Ba₃ScRhO₆ in R-3c
functional: r2SCAN meta-GGA
isochoric heat capacity (50 K): 47 J/(mol K)
isochoric heat capacity (100 K): 110 J/(mol K)
isochoric heat capacity (200 K): 191 J/(mol K)
isochoric heat capacity (298 K): 229 J/(mol K)
isochoric heat capacity (600 K): 261 J/(mol K)
isochoric heat capacity (1000 K): 270 J/(mol K)

SnHf₂SiO₈ in C2/m
functional: r2SCAN meta-GGA
lowest optical phonon at the zone centre (negative if imaginary): 72.07 cm⁻¹
mean linear thermal expansion coefficient at 300 K: 4.174 10⁻⁶/K
mean Grüneisen parameter at 300 K: 1.071
heat capacity at constant pressure at 300 K: 217.0 J/(mol K)
entropy at 298.15 K: 198.0 J/(mol K)

SrRu₂Si₂ in Fddd
functional: r2SCAN meta-GGA
energy above hull: 0.0 meV/atom
cohesive energy: 5.50 eV/atom
states at Fermi level: 0.21 per eV per atom
unenhanced Sommerfeld coefficient: 2.45 mJ/(mol K²)
density: 5.95 g/cm³

TaNb₂Se₂S₄ in P3m1
functional: r2SCAN+rVV10
energy above hull: 41 meV/atom
cohesive energy: 5.51 eV/atom
states at Fermi level: 0.45 per eV per atom
unenhanced Sommerfeld coefficient: 9.54 mJ/(mol K²)
density: 5.68 g/cm³
formation energy with spin-orbit coupling: -1.113 eV/atom